With r2SCAN, we obtain for intermetallic PdPt (space group No. 12) a cell volume of 120.5 Å³, a number of formula units Z of 4 and a volume per atom of 15.07 Å³.
Calculations on CoP (space group Pnma) with r2SCAN yield a unit cell volume (Z = 4) of 90.48 Å³ and a volume per atom of 11.31 Å³.